Computed values

CsSr2LaRu4Ir4Si4As4 (P4/mmm, tetragonal) by r²SCAN => volume of the unit cell 396.0 Å³, number of atoms in the cell 20
LiRuF6 (R-3, rhombohedral) by HSE => volume of the unit cell (hexagonal axes, 24 atoms) 330.1 Å³
BaZnF4 (Cmc21, orthorhombic) by LDA => volume of the unit cell 333.4 Å³, number of atoms in the cell 24, volume per atom 13.89 Å³
LaGaSe2 (R-3m, rhombohedral) by r²SCAN => volume of the unit cell (hexagonal axes, 12 atoms) 356.4 Å³
Li2AuSn (F-43m) by r²SCAN => volume of the unit cell (16 atoms) 271.8 Å³
Ti6Ru4CuRh (I4/mmm, tetragonal) by r²SCAN => volume of the unit cell (24 atoms) 348.0 Å³
Sr5GeAs2 (Pnma, orthorhombic) by HSE => volume of the unit cell 1060 Å³, number of atoms in the cell 32
Sc4As3Sb (Cmmm) by r²SCAN => volume of the unit cell 348.7 Å³, number of formula units Z 2
RhAgCuIn (Pmmm, orthorhombic) by SevenNet-0 (machine-learned potential) => volume of the unit cell (Z = 1) 64.90 Å³
Co5Ni (P-62m, hexagonal) by r²SCAN => volume of the unit cell (Z = 1) 63.60 Å³, volume per atom 10.60 Å³
Co2Al2SiGe (Imma) by r²SCAN => volume of the unit cell 327.4 Å³, number of formula units Z 4, volume per atom 13.64 Å³
Hf2Ni (I4/mcm, tetragonal) by LDA => volume of the unit cell 200.5 Å³, number of atoms in the cell 12
Si2O3ClF (Pmn21, orthorhombic) by r2SCAN+rVV10 => volume of the unit cell (Z = 2) 211.7 Å³
K2NaYCl6 (R-3, rhombohedral) by r²SCAN => volume of the unit cell (hexagonal axes, 30 atoms) 862.7 Å³
Ti2Au2AlIn (P-4m2, tetragonal) by HSEsol+SOC => volume of the unit cell (6 atoms) 113.8 Å³, volume per atom 18.97 Å³
Lu2SnTe4 (P2/c, monoclinic) by r2SCAN+rVV10 => volume of the unit cell 913.9 Å³, number of formula units Z 4, volume per atom 32.64 Å³
C32H32N2O3 (C2, monoclinic) by r2SCAN+rVV10 => volume of the unit cell (138 atoms) 1202 Å³, volume per atom 8.710 Å³
Sn4As7N (R3) by HSEsol => volume of the unit cell (hexagonal axes) 776.4 Å³, number of formula units Z 3, volume per atom 21.57 Å³
NaScTiF6 (P-31c, trigonal) by r²SCAN => volume of the unit cell (18 atoms) 245.0 Å³, volume per atom 13.61 Å³
Ni8Ir (I4/mmm, tetragonal) by r²SCAN => volume of the unit cell 198.7 Å³, number of atoms in the cell 18
Ga3InAsSb2P (Pm, monoclinic) by HSE => volume of the unit cell (8 atoms) 211.6 Å³
HfTi2Au2NiAl3 (Amm2, orthorhombic) by r2SCAN-L => volume of the unit cell 295.1 Å³, number of formula units Z 2, volume per atom 16.39 Å³
AgCu (P63/mmc, hexagonal) by HSE => volume of the unit cell 68.61 Å³, number of formula units Z 2
RuWO5 (I4mm, tetragonal) by GGA-PBEsol => volume of the unit cell (14 atoms) 234.5 Å³
ordered Sn0.2Si0.3Ge0.5 (R3m, rhombohedral) by rev-vdW-DF2 => volume of the unit cell (hexagonal axes) 747.5 Å³, number of atoms in the cell 30
ZnSnO3 (P4/mbm, tetragonal) by rigid-ion Morse (force field) => volume of the unit cell 119.6 Å³, number of formula units Z 2
TaOS (Cmmm, orthorhombic) by GGA-PBE => volume of the unit cell (Z = 4) 187.3 Å³, volume per atom 15.61 Å³
ordered NiSn0.25Si0.75 (R3, rhombohedral) by RPBE => volume of the unit cell (hexagonal axes, 24 atoms) 318.1 Å³
OsPt2Ni (P4/mmm, tetragonal) by r²SCAN => volume of the unit cell (4 atoms) 55.49 Å³, volume per atom 13.87 Å³
calcite-type VBO3 by r2SCAN+U => volume of the unit cell (hexagonal axes) 270.0 Å³, number of atoms in the cell 30
Fe2Pt4SeS3 (Cm, monoclinic) by PET-OMat-S (machine-learned potential) => volume of the unit cell 305.6 Å³, number of atoms in the cell 20
KScTe2 (R-3m, rhombohedral) by SevenNet-0+D3(BJ) (machine-learned potential) => volume of the unit cell (hexagonal axes) 374.2 Å³, number of formula units Z 3